Calculated properties

[r2SCAN] Au(AsF6)F [Imma]: E(VB) − E(VB−1) in the spin channel of the valence-band maximum = 0.19 eV